Cs2CuHgCl6 [I4/mmm] | r²SCAN+rVV10 shifted to the HSE06 gap | long-wavelength refractive index 1.95 | electronic part of the relative permittivity (εel) 3.80 | index of refraction at 589 nm 2.15 | static electronic birefringence 0.062 | birefringence at a wavelength of 589 nm 0.212 | energy at which direct absorption first reaches 1 per micrometre 2.33 eV
RbSn2Cl5 [I4/mcm] | r²SCAN+rVV10 shifted to the HSE06 gap | long-wavelength refractive index 2.04 | electronic part of the relative permittivity (εel) 4.18 | index of refraction at 589 nm 2.13 | static electronic birefringence 0.068 | birefringence at a wavelength of 589 nm 0.095 | V-number 17
La₂LiCsO₄ [Cmcm, No. 63] | r²SCAN shifted to the HSE06 gap | long-wavelength refractive index 1.91 | electronic part of the relative permittivity (εel) 3.66 | index of refraction at 589 nm 1.95 | static electronic birefringence 0.019 | birefringence at a wavelength of 589 nm 0.021 | V-number 36
C₇H₇Cl₂N [P2₁/c, No. 14] | r²SCAN+rVV10 shifted to the HSE06 gap | long-wavelength refractive index 1.76 | electronic part of the relative permittivity (εel) 3.11 | index of refraction at 589 nm 1.80 | static electronic birefringence 0.202 | birefringence at a wavelength of 589 nm 0.230 | V-number 30
PtNa₂C₂ [P-3m1, No. 164] | r²SCAN shifted to the HSE06 gap + spin-orbit coupling | long-wavelength refractive index 3.12 | electronic part of the relative permittivity (εel) 9.76 | index of refraction at 589 nm 2.58 | static electronic birefringence 2.175 | birefringence at a wavelength of 589 nm 0.831 | energy at which direct absorption first reaches 1 per micrometre 0.78 eV
CsAtO₃ [R3m, No. 160] | r²SCAN shifted to the HSE06 gap + spin-orbit coupling | long-wavelength refractive index 2.14 | electronic part of the relative permittivity (εel) 4.58 | index of refraction at 589 nm 2.31 | static electronic birefringence 0.235 | birefringence at a wavelength of 589 nm 0.348 | energy at which direct absorption first reaches 1 per micrometre 2.34 eV
C12H9ClN4O3 [Cc] | r²SCAN+rVV10 shifted to the HSE06 gap | long-wavelength refractive index 1.87 | electronic part of the relative permittivity (εel) 3.48 | index of refraction at 589 nm 2.01 | static electronic birefringence 0.254 | birefringence at a wavelength of 589 nm 0.357 | V-number 4.9
FrH [Pm-3m, No. 221] | r²SCAN+rVV10 shifted to the HSE06 gap | long-wavelength refractive index 1.90 | electronic part of the relative permittivity (εel) 3.62 | index of refraction at 589 nm 1.98 | V-number 14 | energy at which direct absorption first reaches 1 per micrometre 3.27 eV | calculated absorption onset energy minus bandgap 0.01 eV